Li2PbHfF8 (space group I-4)
functional: PBE0
cell volume: 301.9 Å³
number of formula units Z: 2

LaRh2GaSn (space group P4/nmm)
functional: r2SCAN
volume of the unit cell (10 atoms): 204.0 Å³
volume per atom: 20.40 Å³

SnZnS2 (space group P4/mmm)
functional: vdW-DF-C09
unit cell volume (Z = 1): 80.68 Å³
volume per atom: 20.17 Å³

BeCd3SeTe3 (space group Amm2)
functional: PBEsol
cell volume V (16 atoms): 470.8 Å³

tetragonal PbTiO3 (space group P4mm)
functional: mBEEF
conventional cell volume (Z = 1): 69.97 Å³
volume per atom: 13.99 Å³

MoAs2 (space group P63/mmc)
functional: LDA
unit cell volume: 110.1 Å³
number of formula units Z: 2

CaSe (space group R3m)
functional: AM05
unit cell volume (hexagonal axes, Z = 6): 311.0 Å³

TiVO3 (space group Pm-3m)
functional: PBEsol
remark: not the ground state
unit cell volume: 50.68 Å³
number of atoms in the cell: 5